Computed values

With DFT-r2SCAN, we obtain for V2CrMn3 [R-3m] (remark: without LO-TO splitting) a highest-frequency Γ mode without LO–TO splitting of 414 cm^-1.

With DFT-r2SCAN, we obtain for Ag5CuF8 [R3m] (remark: has imaginary modes; without LO-TO splitting) a highest-frequency Γ mode without LO–TO splitting of 485 cm^-1.